First-principles data

Formula  Space group  Functional  Calculated E_gap [eV]
rocksalt BaTe  -  r²SCANh  2.48
BiLiRbTl  R3m, rhombohedral  hybrid DFT (HSE06)  0.46
AlBiO3  I4/mcm, tetragonal  hybrid DFT (HSE06)  2.65
LaO4RbTi  P4/nmm, tetragonal  hybrid DFT (HSE06)  4.06